First-principles data

compound, symmetry, system, theory, result
CdMgPtSb, F4̄3m, -, PET-OMAD-S (machine-learned potential), lowest zone-centre optic mode frequency (negative when imaginary) 17.98 cm-1
Sc₄Pd₂Zn₅, P2/m, -, DFT-r2SCAN, spectral extent of optical hyperbolicity 0.00 eV; absorptive part ε_2 of the interband dielectric function averaged from 800 to 2500 nm 47
Mg8IrBi2, C2/m, -, DFT-r2SCAN, "real part of the relative permittivity at 633 nm 2.5; optical dielectric constant (imaginary part, 633 nm) 27"
Gd2Si2O7, P21/c, at 600 K, DFT-r2SCAN, "lattice heat conductivity 2.3 W/(m·K); isotopically pure lattice thermal conductivity 2.3 W/(m·K); κ_L at 100 nm grain size 2.0 W/(m·K); lattice component of thermal diffusivity 0.84 mm²/s; constant-volume heat capacity 2.76 MJ/(m³ K); anharmonic linewidth/frequency (heat-capacity-weighted, %) 5.1"
C₁₇H₈Br₂O₃, C2/c, -, r2SCAN+rVV10, C–H nearest-neighbor distance 1.08 Å; C–O nearest-neighbor distance 1.23 Å; NN C–C separation 1.37 Å; C–Br nearest-neighbor distance 1.90 Å
Hf4Rh5Ir, C2/m, -, DFT-r2SCAN, Hf 5d projected DOS at the Fermi level (states/eV per Hf atom) 0.27; Rh 4d projected DOS at the Fermi level (states/eV per Rh atom) 0.30; Ir 5d projected DOS at the Fermi level (states/eV per Ir atom) 0.30
SrPt₂Zn₅, Immm, -, DFT-r2SCAN, ρ × λ (worst axis) 14.2 ×10⁻¹⁶ Ω m²
CrSi2-type NbGe₂, -, "Nb 3d core electrons, reference: niobium, in space group 229", DFT-r2SCAN, binding energy below the Fermi energy 203.23 eV; BE shift 0.93 eV; initial-state core-level shift 1.02 eV; final-state contribution to the CLS -0.09 eV